{"formula": "Ca₂Zn₂I", "sg": "P6₃/mmc", "xc": "r2SCAN+rVV10", "total magnetic moment per formula unit [μB]": 0.00}
{"formula": "ScCoC₂", "sg": "P4/nmm", "xc": "DFT (r2SCAN)", "magnetic moment per formula unit [μB]": 0.00}
{"formula": "FeCo₇", "sg": "Fm3̄m", "xc": "WC", "magnetic moment [μB/formula unit]": 13.76}
{"formula": "ScIn₃S₆", "sg": "R3", "xc": "r2SCANh", "total magnetic moment [μB/formula unit]": 0.00}
{"formula": "LiTaO2", "sg": "P63/mmc", "xc": "HSEsol", "magnetic moment per formula unit [μB]": 0.00}
{"formula": "FePt₆", "sg": "Immm", "xc": "MS-PBEl", "remark": "another spin order may be lower", "magnetic moment per formula unit [μB]": 4.08}
{"formula": "Ce₂ScLuO₆", "sg": "P3m1", "xc": "HSEsol", "remark": "another spin order may be lower", "total magnetic moment [μB per formula unit]": 2.0}
{"formula": "Fe₂Ni₂In", "sg": "R3̄m", "xc": "DFT (r2SCAN)", "remark": "another spin order may be lower", "total spin moment [μB/formula unit]": 6.79}
{"formula": "Nd₃BeAlSe₃S₄", "sg": "P6₃mc", "xc": "DFT (r2SCAN)", "remark": "4f moments left out", "magnetic moment [μB per formula unit]": 0.00}
{"formula": "B₃AsP₂", "sg": "Cmc2₁", "xc": "DFT (r2SCAN)", "net moment [μB/formula unit]": 0.00}
{"formula": "Be₃₁GeTe₃₂", "sg": "P4̄3m", "xc": "DFT (r2SCAN)", "magnetic moment per formula unit [μB]": 0.00}
{"formula": "UCoGa₅", "sg": "P4/mmm", "xc": "DFT (r2SCAN)", "M_tot [μB per formula unit]": 0.00}
{"formula": "Ag2PdF8", "sg": "P21/c", "xc": "DFT (r2SCAN)", "net moment [μB/formula unit]": 2.00}
{"formula": "Mn₂GeI₆", "sg": "C2/m", "xc": "DFT (LDA)", "remark": "another spin order may be lower", "total magnetic moment [μB/formula unit]": 10.00}
{"formula": "CoPt", "sg": "P4/nmm", "xc": "DFT-PBEsol", "total magnetic moment [μB per formula unit]": 2.06}
{"formula": "Na2LiTiCl6", "sg": "P-3m1", "xc": "PBEsol+SOC", "remark": "another spin order may be lower", "magnetic moment [μB/formula unit]": 1.0}
{"formula": "Ru₂VGa", "sg": "Cmcm", "xc": "DFT-PBE", "total magnetic moment [μB per formula unit]": 0.00}
{"formula": "NaLuGe", "sg": "P6₃/mmc", "xc": "DFT (r2SCAN)", "magnetic moment [μB per formula unit]": 0.00}
{"formula": "BeInAl₂AsSe₄", "sg": "P1", "xc": "DFT (r2SCAN)", "total spin moment [μB/formula unit]": 0.00}
{"formula": "Cs₂Sn₂BrCl₅", "sg": "P2₁/c", "xc": "r2SCAN+rVV10", "magnetic moment [μB per formula unit]": 0.00}
{"formula": "Ta₂O₅", "sg": "C2/m", "xc": "hybrid DFT (HSE06)", "magnetic moment [μB per formula unit]": 0.00}
{"formula": "HfZrSeS₅", "sg": "Pm", "xc": "DFT (r2SCAN)", "total magnetic moment per formula unit [μB]": 0.00}
{"formula": "Mg₄Fe₃GaO₄(BO₃)₄", "sg": "Pm", "xc": "r2SCAN+U", "total magnetic moment [μB/formula unit]": 0.00}
{"formula": "IrNi₄Ag", "sg": "P3m1", "xc": "DFT (r2SCAN)", "remark": "another spin order may be lower", "M_tot [μB per formula unit]": 3.77}